At the r2SCAN+SOC level, electrons in Zn4P6N12Se [I-43m] shows a Seebeck coefficient S at T = 900 K and doping concentration 1e+18 cm⁻³ of -632 μV K⁻¹, a Seebeck coefficient S at T = 900 K and doping concentration 1e+19 cm⁻³ of -435 μV K⁻¹, a Seebeck coefficient S at T = 900 K and doping concentration 1e+20 cm⁻³ of -249 μV K⁻¹ and a Seebeck coefficient S at T = 900 K and doping concentration 1e+21 cm⁻³ of -124 μV K⁻¹.
At the r2SCAN+SOC level, conduction electrons in Bi1 O3 Y3 [No. 12] (remark: The undoped crystal's own electrons and holes change the coefficient by 10 μV/K or more up to 10¹⁹ per cm³ at 600 K and up to 10²⁰ at 900 K, and the second set's often at heavier doping and lower temperature too. Those values, of which some even have their sign reversed, hang on the gap, and on giving electrons and holes the same relaxation time. r2SCAN usually makes a gap too narrow. HSE06 gives these bands a gap of 0.70 eV) shows a Seebeck coefficient S at T = 900 K and doping concentration 1e+18 cm⁻³ of 281 μV K⁻¹, a Seebeck coefficient S at T = 900 K and doping concentration 1e+19 cm⁻³ of 257 μV K⁻¹, a Seebeck coefficient S at T = 900 K and doping concentration 1e+20 cm⁻³ of -119 μV K⁻¹ and a Seebeck coefficient S at T = 900 K and doping concentration 1e+21 cm⁻³ of -167 μV K⁻¹.
At the r2SCAN+SOC level, conduction electrons in platinum diselenide [No. 166] (remark: The undoped crystal's own electrons and holes change the coefficient by 10 μV/K or more up to 10¹⁸ per cm³ at 300 K, up to 10²⁰ at 600 K and up to 10²⁰ at 900 K, and the second set's often at heavier doping and lower temperature too. Those values hang on the gap, and on giving electrons and holes the same relaxation time. r2SCAN usually makes a gap too narrow. HSE06 gives these bands a gap of 0.46 eV) shows a Seebeck coefficient S at T = 900 K and doping concentration 1e+18 cm⁻³ of -132 μV K⁻¹, a Seebeck coefficient S at T = 900 K and doping concentration 1e+19 cm⁻³ of -144 μV K⁻¹, a Seebeck coefficient S at T = 900 K and doping concentration 1e+20 cm⁻³ of -219 μV K⁻¹ and a Seebeck coefficient S at T = 900 K and doping concentration 1e+21 cm⁻³ of -153 μV K⁻¹.
According to HSE06+SOC, hole transport in Ag1 Bi1 Ca1 F6 [No. 102] (remark: The holes are so heavy that they may hop rather than move in bands, which the calculation assumes) has a Seebeck coefficient S at T = 900 K and doping concentration 1e+18 cm⁻³ of 825 μV K⁻¹, a Seebeck coefficient S at T = 900 K and doping concentration 1e+19 cm⁻³ of 627 μV K⁻¹, a Seebeck coefficient S at T = 900 K and doping concentration 1e+20 cm⁻³ of 428 μV K⁻¹ and a Seebeck coefficient S at T = 900 K and doping concentration 1e+21 cm⁻³ of 225 μV K⁻¹.
At the r2SCAN+SOC level, conduction electrons in Bi2 O1 S2 [No. 36] (remark: The undoped crystal's own electrons and holes change the coefficient by 10 μV/K or more up to 10¹⁸ per cm³ at 900 K, and the second set's often at heavier doping and lower temperature too. Those values hang on the gap, and on giving electrons and holes the same relaxation time. r2SCAN usually makes a gap too narrow. HSE06 gives these bands a gap of 1.29 eV) shows a Seebeck coefficient S at T = 900 K and doping concentration 1e+18 cm⁻³ of -532 μV K⁻¹, a Seebeck coefficient S at T = 900 K and doping concentration 1e+19 cm⁻³ of -359 μV K⁻¹, a Seebeck coefficient S at T = 900 K and doping concentration 1e+20 cm⁻³ of -192 μV K⁻¹ and a Seebeck coefficient S at T = 900 K and doping concentration 1e+21 cm⁻³ of -110 μV K⁻¹.
According to HSE06+SOC, conduction electrons in As4 Ga4 Hg1 S1 [No. 160] has a Seebeck coefficient S at T = 900 K and doping concentration 1e+18 cm⁻³ of -308 μV K⁻¹ and a Seebeck coefficient S at T = 900 K and doping concentration 1e+19 cm⁻³ of -140 μV K⁻¹.
According to HSE06+SOC, conduction electrons in orthorhombic dicalcium stannide has a Seebeck coefficient S at T = 900 K and doping concentration 1e+18 cm⁻³ of -79 μV K⁻¹, a Seebeck coefficient S at T = 900 K and doping concentration 1e+19 cm⁻³ of -248 μV K⁻¹, a Seebeck coefficient S at T = 900 K and doping concentration 1e+20 cm⁻³ of -254 μV K⁻¹ and a Seebeck coefficient S at T = 900 K and doping concentration 1e+21 cm⁻³ of -109 μV K⁻¹.
According to HSE06+SOC, electrons in SrNb2O6 [P21/c] has a Seebeck coefficient S at T = 900 K and doping concentration 1e+18 cm⁻³ of -760 μV K⁻¹, a Seebeck coefficient S at T = 900 K and doping concentration 1e+19 cm⁻³ of -561 μV K⁻¹, a Seebeck coefficient S at T = 900 K and doping concentration 1e+20 cm⁻³ of -364 μV K⁻¹ and a Seebeck coefficient S at T = 900 K and doping concentration 1e+21 cm⁻³ of -173 μV K⁻¹.
According to r2SCAN+SOC, conduction electrons in calcium hexafluoroplatinate [No. 148] (remark: The electrons are so heavy that they may hop rather than move in bands, which the calculation assumes) has a Seebeck coefficient S at T = 900 K and doping concentration 1e+18 cm⁻³ of -881 μV K⁻¹, a Seebeck coefficient S at T = 900 K and doping concentration 1e+19 cm⁻³ of -683 μV K⁻¹, a Seebeck coefficient S at T = 900 K and doping concentration 1e+20 cm⁻³ of -484 μV K⁻¹ and a Seebeck coefficient S at T = 900 K and doping concentration 1e+21 cm⁻³ of -284 μV K⁻¹.
At the HSE06+SOC level, conduction electrons in sulvanite-type copper tantalum selenide shows a Seebeck coefficient S at T = 900 K and doping concentration 1e+18 cm⁻³ of -740 μV K⁻¹, a Seebeck coefficient S at T = 900 K and doping concentration 1e+19 cm⁻³ of -542 μV K⁻¹, a Seebeck coefficient S at T = 900 K and doping concentration 1e+20 cm⁻³ of -343 μV K⁻¹ and a Seebeck coefficient S at T = 900 K and doping concentration 1e+21 cm⁻³ of -148 μV K⁻¹.
According to r2SCAN+SOC, conduction electrons in cubic pyrochlore bismuth pyrotitanate has a Seebeck coefficient S at T = 900 K and doping concentration 1e+18 cm⁻³ of -797 μV K⁻¹, a Seebeck coefficient S at T = 900 K and doping concentration 1e+19 cm⁻³ of -599 μV K⁻¹, a Seebeck coefficient S at T = 900 K and doping concentration 1e+20 cm⁻³ of -401 μV K⁻¹ and a Seebeck coefficient S at T = 900 K and doping concentration 1e+21 cm⁻³ of -205 μV K⁻¹.
According to r2SCAN+SOC, conduction electrons in Al5 N3 O3 [No. 25] has a Seebeck coefficient S at T = 900 K and doping concentration 1e+18 cm⁻³ of -612 μV K⁻¹, a Seebeck coefficient S at T = 900 K and doping concentration 1e+19 cm⁻³ of -415 μV K⁻¹, a Seebeck coefficient S at T = 900 K and doping concentration 1e+20 cm⁻³ of -226 μV K⁻¹ and a Seebeck coefficient S at T = 900 K and doping concentration 1e+21 cm⁻³ of -90 μV K⁻¹.
At the HSE06+SOC level, conduction electrons in barium metaniobate [No. 55] shows a Seebeck coefficient S at T = 900 K and doping concentration 1e+18 cm⁻³ of -747 μV K⁻¹, a Seebeck coefficient S at T = 900 K and doping concentration 1e+19 cm⁻³ of -549 μV K⁻¹, a Seebeck coefficient S at T = 900 K and doping concentration 1e+20 cm⁻³ of -353 μV K⁻¹ and a Seebeck coefficient S at T = 900 K and doping concentration 1e+21 cm⁻³ of -176 μV K⁻¹.
According to HSE06+SOC, conduction electrons in As1 Cd1 In1 S1 [No. 160] has a Seebeck coefficient S at T = 900 K and doping concentration 1e+18 cm⁻³ of -330 μV K⁻¹ and a Seebeck coefficient S at T = 900 K and doping concentration 1e+19 cm⁻³ of -157 μV K⁻¹.
At the HSE06+SOC level, conduction electrons in Lu4 O12 Zr3 [No. 2] shows a Seebeck coefficient S at T = 900 K and doping concentration 1e+18 cm⁻³ of -734 μV K⁻¹, a Seebeck coefficient S at T = 900 K and doping concentration 1e+19 cm⁻³ of -536 μV K⁻¹, a Seebeck coefficient S at T = 900 K and doping concentration 1e+20 cm⁻³ of -339 μV K⁻¹ and a Seebeck coefficient S at T = 900 K and doping concentration 1e+21 cm⁻³ of -150 μV K⁻¹.
At the r2SCAN+SOC level, conduction electrons in Ag1 Ba1 F6 Sc1 [No. 163] shows a Seebeck coefficient S at T = 900 K and doping concentration 1e+18 cm⁻³ of -579 μV K⁻¹, a Seebeck coefficient S at T = 900 K and doping concentration 1e+19 cm⁻³ of -382 μV K⁻¹, a Seebeck coefficient S at T = 900 K and doping concentration 1e+20 cm⁻³ of -193 μV K⁻¹ and a Seebeck coefficient S at T = 900 K and doping concentration 1e+21 cm⁻³ of -58 μV K⁻¹.
At the HSE06+SOC level, holes in Li2CuAs [P63/mmc] shows a Seebeck coefficient S at T = 900 K and doping concentration 1e+18 cm⁻³ of 45 μV K⁻¹, a Seebeck coefficient S at T = 900 K and doping concentration 1e+19 cm⁻³ of 46 μV K⁻¹, a Seebeck coefficient S at T = 900 K and doping concentration 1e+20 cm⁻³ of 55 μV K⁻¹ and a Seebeck coefficient S at T = 900 K and doping concentration 1e+21 cm⁻³ of 61 μV K⁻¹.
At the HSE06+SOC level, hole transport in Ag2 F5 In1 [No. 63] shows a Seebeck coefficient S at T = 900 K and doping concentration 1e+18 cm⁻³ of 801 μV K⁻¹, a Seebeck coefficient S at T = 900 K and doping concentration 1e+19 cm⁻³ of 603 μV K⁻¹, a Seebeck coefficient S at T = 900 K and doping concentration 1e+20 cm⁻³ of 404 μV K⁻¹ and a Seebeck coefficient S at T = 900 K and doping concentration 1e+21 cm⁻³ of 204 μV K⁻¹.
At the r2SCAN+SOC level, hole transport in Ag2 Cd1 Ge1 S4 [No. 121] (remark: The undoped crystal's own electrons and holes change the coefficient by 10 μV/K or more up to 10¹⁸ per cm³ at 900 K, and the second set's often at heavier doping and lower temperature too. Those values hang on the gap, and on giving electrons and holes the same relaxation time. r2SCAN usually makes a gap too narrow. HSE06 gives these bands a gap of 1.63 eV) shows a Seebeck coefficient S at T = 900 K and doping concentration 1e+18 cm⁻³ of 458 μV K⁻¹, a Seebeck coefficient S at T = 900 K and doping concentration 1e+19 cm⁻³ of 574 μV K⁻¹, a Seebeck coefficient S at T = 900 K and doping concentration 1e+20 cm⁻³ of 381 μV K⁻¹ and a Seebeck coefficient S at T = 900 K and doping concentration 1e+21 cm⁻³ of 192 μV K⁻¹.
According to r2SCAN+SOC, hole transport in scandium oxychloride [No. 59] has a Seebeck coefficient S at T = 900 K and doping concentration 1e+18 cm⁻³ of 863 μV K⁻¹, a Seebeck coefficient S at T = 900 K and doping concentration 1e+19 cm⁻³ of 665 μV K⁻¹, a Seebeck coefficient S at T = 900 K and doping concentration 1e+20 cm⁻³ of 467 μV K⁻¹ and a Seebeck coefficient S at T = 900 K and doping concentration 1e+21 cm⁻³ of 273 μV K⁻¹.
At the r2SCAN+SOC level, electrons in CsLi2Cl3 [Pbcn] shows a Seebeck coefficient S at T = 900 K and doping concentration 1e+18 cm⁻³ of -527 μV K⁻¹, a Seebeck coefficient S at T = 900 K and doping concentration 1e+19 cm⁻³ of -331 μV K⁻¹ and a Seebeck coefficient S at T = 900 K and doping concentration 1e+20 cm⁻³ of -151 μV K⁻¹.
At the r2SCAN+SOC level, electrons in PbC12N4H10Cl2 [P-1] shows a Seebeck coefficient S at T = 900 K and doping concentration 1e+18 cm⁻³ of -718 μV K⁻¹, a Seebeck coefficient S at T = 900 K and doping concentration 1e+19 cm⁻³ of -519 μV K⁻¹, a Seebeck coefficient S at T = 900 K and doping concentration 1e+20 cm⁻³ of -320 μV K⁻¹ and a Seebeck coefficient S at T = 900 K and doping concentration 1e+21 cm⁻³ of -114 μV K⁻¹.
At the HSE06+SOC level, holes in BaAl2Si2 [Pnma] shows a Seebeck coefficient S at T = 900 K and doping concentration 1e+18 cm⁻³ of -10 μV K⁻¹, a Seebeck coefficient S at T = 900 K and doping concentration 1e+19 cm⁻³ of -7 μV K⁻¹, a Seebeck coefficient S at T = 900 K and doping concentration 1e+20 cm⁻³ of 21 μV K⁻¹ and a Seebeck coefficient S at T = 900 K and doping concentration 1e+21 cm⁻³ of 69 μV K⁻¹.
At the HSE06+SOC level, electrons in Sr3ZnSb2O9 [P-3m1] shows a Seebeck coefficient S at T = 900 K and doping concentration 1e+18 cm⁻³ of -458 μV K⁻¹, a Seebeck coefficient S at T = 900 K and doping concentration 1e+19 cm⁻³ of -264 μV K⁻¹ and a Seebeck coefficient S at T = 900 K and doping concentration 1e+20 cm⁻³ of -101 μV K⁻¹.
At the r2SCAN+SOC level, conduction electrons in Ag5 Bi1 F8 [No. 119] shows a Seebeck coefficient S at T = 900 K and doping concentration 1e+18 cm⁻³ of -707 μV K⁻¹, a Seebeck coefficient S at T = 900 K and doping concentration 1e+19 cm⁻³ of -508 μV K⁻¹, a Seebeck coefficient S at T = 900 K and doping concentration 1e+20 cm⁻³ of -311 μV K⁻¹ and a Seebeck coefficient S at T = 900 K and doping concentration 1e+21 cm⁻³ of -126 μV K⁻¹.
At the HSE06+SOC level, conduction electrons in chalcopyrite AGSe shows a Seebeck coefficient S at T = 900 K and doping concentration 1e+18 cm⁻³ of -374 μV K⁻¹, a Seebeck coefficient S at T = 900 K and doping concentration 1e+19 cm⁻³ of -189 μV K⁻¹ and a Seebeck coefficient S at T = 900 K and doping concentration 1e+20 cm⁻³ of -65 μV K⁻¹.
At the HSE06+SOC level, hole transport in ordered Mg₀.₅Zn₀.₅O [No. 33] shows a Seebeck coefficient S at T = 900 K and doping concentration 1e+18 cm⁻³ of 855 μV K⁻¹, a Seebeck coefficient S at T = 900 K and doping concentration 1e+19 cm⁻³ of 656 μV K⁻¹, a Seebeck coefficient S at T = 900 K and doping concentration 1e+20 cm⁻³ of 458 μV K⁻¹ and a Seebeck coefficient S at T = 900 K and doping concentration 1e+21 cm⁻³ of 264 μV K⁻¹.
According to r2SCAN+SOC, electrons in C14H26CdN2O12 [P-1] (remark: The electrons are so heavy that they may hop rather than move in bands, which the calculation assumes) has a Seebeck coefficient S at T = 900 K and doping concentration 1e+18 cm⁻³ of -727 μV K⁻¹, a Seebeck coefficient S at T = 900 K and doping concentration 1e+19 cm⁻³ of -529 μV K⁻¹, a Seebeck coefficient S at T = 900 K and doping concentration 1e+20 cm⁻³ of -329 μV K⁻¹ and a Seebeck coefficient S at T = 900 K and doping concentration 1e+21 cm⁻³ of -112 μV K⁻¹.
At the r2SCAN+SOC level, hole transport in Ge1 N5 Nb1 Y2 [No. 36] (remark: The undoped crystal's own electrons and holes change the coefficient by 10 μV/K or more up to 10¹⁸ per cm³ at 600 K and up to 10¹⁹ at 900 K, and the second set's often at heavier doping and lower temperature too. Those values, of which some even have their sign reversed, hang on the gap, and on giving electrons and holes the same relaxation time. r2SCAN usually makes a gap too narrow. HSE06 gives these bands a gap of 1.09 eV) shows a Seebeck coefficient S at T = 900 K and doping concentration 1e+18 cm⁻³ of -99 μV K⁻¹, a Seebeck coefficient S at T = 900 K and doping concentration 1e+19 cm⁻³ of 341 μV K⁻¹, a Seebeck coefficient S at T = 900 K and doping concentration 1e+20 cm⁻³ of 285 μV K⁻¹ and a Seebeck coefficient S at T = 900 K and doping concentration 1e+21 cm⁻³ of 131 μV K⁻¹.
According to r2SCAN+SOC, conduction electrons in O5 Si2 Sr1 [No. 64] has a Seebeck coefficient S at T = 900 K and doping concentration 1e+18 cm⁻³ of -536 μV K⁻¹, a Seebeck coefficient S at T = 900 K and doping concentration 1e+19 cm⁻³ of -339 μV K⁻¹ and a Seebeck coefficient S at T = 900 K and doping concentration 1e+20 cm⁻³ of -156 μV K⁻¹.
According to r2SCAN+SOC, electrons in Ca3WO6 [R-3] has a Seebeck coefficient S at T = 900 K and doping concentration 1e+18 cm⁻³ of -775 μV K⁻¹, a Seebeck coefficient S at T = 900 K and doping concentration 1e+19 cm⁻³ of -576 μV K⁻¹, a Seebeck coefficient S at T = 900 K and doping concentration 1e+20 cm⁻³ of -378 μV K⁻¹ and a Seebeck coefficient S at T = 900 K and doping concentration 1e+21 cm⁻³ of -180 μV K⁻¹.
According to HSE06+SOC, holes in LaBiO3 [R-3] has a Seebeck coefficient S at T = 900 K and doping concentration 1e+18 cm⁻³ of 804 μV K⁻¹, a Seebeck coefficient S at T = 900 K and doping concentration 1e+19 cm⁻³ of 605 μV K⁻¹, a Seebeck coefficient S at T = 900 K and doping concentration 1e+20 cm⁻³ of 407 μV K⁻¹ and a Seebeck coefficient S at T = 900 K and doping concentration 1e+21 cm⁻³ of 211 μV K⁻¹.